{"formula": "Ca6Au5Sb", "sg": "Immm", "xc": "r2SCAN", "shortest Ca–Au bond length [Å]": 3.06, "shortest Ca–Sb bond length [Å]": 3.18}